First-principles data

- hexagonal La₂O₃, n-type conduction: PBEsol on HSE06 bands (remark: The power factor isn't converged with the carriers' mesh of wavevectors) conductivity mass at 300 K (a) 1.4 m_e, conductivity mass at 300 K (c) 1.1 m_e